Calculated properties

| Crystal | Space group | Theory | Result |
|---|---|---|---|
| Fe4AlGeO8 | F-43m | DFT-PBEsol | volume of the conventional unit cell 571.7 Å³; number of atoms in the cell 56 |
| K3AgSe2 | R-3c | r²SCAN+rVV10 | volume of the conventional unit cell (hexagonal axes, 36 atoms) 1236 Å³ |
| RuRhPt2Al4 | P4mm | DFT-HSE06 | volume of the conventional unit cell (8 atoms) 109.5 Å³ |
| MoTiN2 | P4/mmm | PET-OMat-S (machine-learned potential) | volume of the conventional unit cell (Z = 1) 39.43 Å³ |